Calculated properties

According to B3LYP, Ag2RbS4Sb in No. 154 has a calculated least direct gap of 2.12 eV. According to r²SCAN, NbZn3Zr4 in No. 123 has a volume of 19 Å³/atom. At the r²SCAN+rVV10 level, the (211) facet of SbTc2V in No. 225 shows a surface energy of 2.5 J/m2. According to r²SCAN+rVV10, Fm-3m HfN(100) on F-43m BeSe(100) (remark: this method failed a lab check: work of separation) has a work of separation of 1.49 J/m². At the r²SCAN level, BiO8PRb2W in No. 73 shows a static permittivity of 13. According to PET-OMat-S (machine-learned potential), WRu2Ni in P4/mmm has a volume of 14 Å³/atom. At the r²SCAN level, the (110) facet of CaIn in No. 139 (In termination above 2 Ca) shows a work function of 3.3 eV. As measured, Hf2La2O7 (Fd-3m) has a linear thermal expansion coefficient of 8.76 10⁻⁶/K. According to r²SCAN, pyrochlore Hf2La2O7 in No. 227 has a mean linear thermal expansion at 300 K in the full quasi-harmonic approximation by r2SCAN of 9.6 10⁻⁶/K and a share of the positive part of the expansion at 300 K that modes with a negative Grüneisen parameter cancel, by r2SCAN of 0.00 %. According to r²SCAN, warwickite-type BGaMgO4 (at 600 K) has a frequency below which heat is carried in 100 nm grains (50%) of 105 cm-1 and a frequency below which heat is carried in 100 nm grains (90%) of 395 cm-1. At the r²SCAN+rVV10 level, I2SnSr3 in No. 71 shows a volume of 40 Å³/atom. At the r²SCAN level, Ge3Si13 in No. 1 shows a largest Pockels coefficient of 0.02 pm/V, a largest n3r of 0.78 pm/V and a largest n3r over the permittivity along the field of 0.06 pm/V. At the r²SCAN level, MgO2Sr in No. 62 shows an energy above hull of 104 meV/atom, a cohesive energy of 5.17 eV/atom and a density of 4.33 g/cm³. According to r²SCAN, K2O3Se2Ti2 in No. 12 has an energy above hull of 60 meV/atom, a cohesive energy of 5.09 eV/atom and a density of 3.46 g/cm³. At the r²SCAN level, NdP5 in P21/m (remark: 4f levels left out) shows a calculated band gap of 0.2 eV. According to r²SCAN, BHO4Zn2 in No. 4 (at 300 K) has a median speed (heat carriers along the best direction) of 2.7 km/s. At the r²SCAN+rVV10 level, Cs2N4O14U in No. 14 shows a shear modulus of 11 GPa and a Young's modulus of 28 GPa. According to MACE-MPA-0 (machine-learned potential), Ni3Pd in No. 44 (remark: without LO-TO splitting) has a top optical phonon of 267 cm-1. According to r²SCAN+rVV10, CeLiSb2 in No. 129 has a mean Bader charge (Li) of 0.85 e, a mean Bader charge (Ce) of 1.50 e and a mean Bader charge (Sb) of -1.17 e. According to r²SCAN+rVV10, O6ThTiZr in No. 8 (-0.8% uniaxial strain along [100]) has a calculated band gap of 3.7 eV. At the r²SCAN+rVV10 level, Ge2La2Se in No. 166 shows a shear modulus of 27.2 GPa, a Young's modulus of 72.1 GPa, a Poisson ratio of 0.33, a density of 6.49 g/cm³, a hydrostatic bulk modulus of 69.8 GPa and a universal anisotropy index of 3.6. At the r²SCAN level, La6RhIr2N in R3 shows a plasma frequency of 0.92 eV, a rms Fermi velocity of 1.94 ×10⁵ m/s, a resistivity times mean free path of 123 ×10⁻¹⁶ Ω m², a lowest plasma frequency of 0.81 eV, a highest plasma frequency of 0.97 eV and a resistivity times mean free path along best axis of 115 ×10⁻¹⁶ Ω m². According to r²SCAN+U+rVV10, Br4GeMn in No. 12 has a hole mass (at 3° from the normal to the ab plane) of 1.1 m_e, a hole mass (along b) of 1.2 m_e and a hole mass (at 3° from a) of 2.1 m_e. According to r²SCAN+SOC, GeHfZr in No. 129 (remark: doubtful: it includes the strain energy of another functional's geometry) has an energy of formation of -0.7 eV/atom. According to r²SCAN, MoV3W in No. 12 has a resistivity times mean free path along worst axis of 7.98 ×10⁻¹⁶ Ω m². According to LDA, Ti2Pd4Ni2B in I4/mmm has a density of states within about 0.2 eV of the Fermi level of 1.613 states/eV per atom, a spin polarisation near the Fermi level of 29.67 % and a largest spin moment on one atom of 0.550 μB. At the r²SCAN level, Fe5Ni in No. 65 shows a shear modulus of 90 GPa and a Young's modulus of 232 GPa. According to r²SCAN, Ce6Mg23Sb in No. 225 has a field gradient Vzz (Sb) of 0.01 ×10²¹ V/m². At the HSE level, non-crystalline Sb20Te80 (at.%) (remark: a learned potential made the glass) shows a calculated gap without tail states of 1.023 eV. According to MACE-MPA-0 (machine-learned potential), the (100) surface of SrAgZn2In in Imm2 (8.6 Å film) has a surface energy of 0.6 J/m2. According to SevenNet-l3i5 (machine-learned potential), B2CaHfO6 in No. 167 has an elastic constant C44 of 25.87 GPa, a Poisson's ratio (Hill average) of 0.322, a longitudinal speed of sound in a polycrystal of 5.955 km/s, a transverse speed of sound in a polycrystal of 3.053 km/s and an elastic Debye temperature of 449.4 K. At the r²SCAN+rVV10 level, non-crystalline Si0.49Y0.3Al0.21O1.313N0.288 (remark: a learned potential made the glass) shows a harmonic heat capacity (500 K) of 0.754 J/(g K) and a harmonic heat capacity (600 K) of 0.795 J/(g K). According to r²SCAN, TaY on a-ZrO2 (remark: a learned potential made the glass; this method failed a lab check: effective work function on HfO₂) has an effective work function of 3.52 eV.